According to PET-OMAD-S (machine-learned potential), Au (Fm-3m) has a unit cell volume (4 atoms) of 67.75 Å³.
At the r²SCAN+rVV10 level, K2Na2Se3S3 (P21) shows a unit cell volume of 503.2 Å³ and a number of formula units Z of 2.
At the hybrid DFT (HSE06) level, Cr2NiSn3 (Cmmm) (remark: doubtful) shows a unit cell volume of 244.0 Å³ and a number of formula units Z of 2.
According to PET-OMAD-S (machine-learned potential), Pb3Si5Ge8 (R3m) has a unit cell volume (hexagonal axes) of 1187 Å³ and a number of atoms in the cell of 48.
At the DFT (r2SCAN) level, ScTaC2 (R-3m) shows a unit cell volume (hexagonal axes, 12 atoms) of 140.4 Å³ and a volume per atom of 11.70 Å³.
At the DFT (r2SCAN) level, RaHBr (Pnma) shows a unit cell volume of 328.1 Å³, a number of atoms in the cell of 12 and a volume per atom of 27.34 Å³.
At the hybrid DFT (HSE06) level, BaGe2 (P6/mmm) shows a unit cell volume (3 atoms) of 84.83 Å³.
At the DFT (r2SCAN) level, Pt2NiIn (P4/mmm) shows a unit cell volume of 60.68 Å³ and a number of formula units Z of 1.